Compound & Symmetry & Case & Functional & Result \\
\hline
MgZr$_8$ & I4/mmm & - & r2SCAN & states at the Fermi level 0.99 per eV per atom \\
TiTe$_5$ & Cmcm & atomically thin sheet, 2 layers & rVV10 & cleavage energy 0.36 J/m2 \\
Na$_3$BiO$_4$ & P2/c & mobile holes (h⁺) & HSE06 + spin-orbit coupling & Seebeck coefficient at 600 K (doping 1e+18 per cm³) 759 μV/K; Seebeck coefficient at 600 K (doping 1e+19 per cm³) 561 μV/K; Seebeck coefficient at 600 K (doping 1e+20 per cm³) 364 μV/K; Seebeck coefficient at 600 K (doping 1e+21 per cm³) 177 μV/K \\
KLiMnN$_2$ & C2/m & - & r2SCAN & magnetic moment 0.00 μB/atom \\